When tetragonal Ta₂Ga (I4/mmm, No. 139) is calculated with r2SCAN (remark: the magnetic order is undecided), the net magnetic moment is 0.38 μB/formula unit.
When orthorhombic magnesium carbonate (Pnma, No. 62) is calculated with r2SCAN, the net magnetisation is 0.00 μB per formula unit.
We ran LDA on L10-ordered PdFe and found that its total spin moment is 3.11 μB/formula unit.
We ran r2SCAN on orthorhombic HfOsSi (Ama2, No. 40) and found that its total magnetic moment is 0.00 μB/formula unit.
When trigonal Sr₃CaIr₂O₉ (P3̄m1, No. 164) is calculated with r2SCAN (remark: the magnetic order is undecided), the total magnetic moment is 0.00 μB per formula unit.
When CsCl-type FeCo is calculated with PBEsol, the total spin moment is 4.55 μB/formula unit.
When tetragonal KIrPtSi₂ (I4̄m2, No. 119) is calculated with r2SCAN, the total spin moment is 0.00 μB/formula unit.
We ran r2SCAN on Ag2BeGeTe4 (I-4) and found that its total spin moment is 0.00 μB/formula unit.
When rhombohedral LiFe₂IO₆ (R3, No. 146) is calculated with vdW-DF2, the magnetic moment is 0.00 μB per formula unit.
When tetragonal Ba₃ZnON₂ (P4/mmm, No. 123) is calculated with r2SCAN, the magnetic moment per formula unit is 0.00 μB.
When hexagonal Ac₂PtSi₃ (P6/mmm, No. 191) is calculated with r2SCAN, the net moment is 0.00 μB/formula unit.
We ran r2SCAN on NbVAu (P-1) and found that its magnetic moment is 0.00 μB per formula unit.
When monoclinic Ba₂CoRuO₆ (C2/m, No. 12) is calculated with r2SCAN+U, the net magnetic moment is 0.00 μB/formula unit.
We ran r2SCAN on monoclinic Ca₃ZnAlAs₄ (C2, No. 5) and found that its total magnetic moment per formula unit is 0.00 μB.
When hexagonal Hf₆Nb₂Ni₂Al₉ (P6̄m2, No. 187) is calculated with r2SCAN, the magnetic moment per formula unit is 2.19 μB.
We ran r2SCAN on Sr2LaBiAlO4 (P4/nmm) and found that its net magnetic moment is 0.00 μB per formula unit.